orthorhombic LaYbS3 (space group Cmcm) / r2SCAN / resistivity–mean free path product along the worst axis 860 ×10⁻¹⁶ Ω m²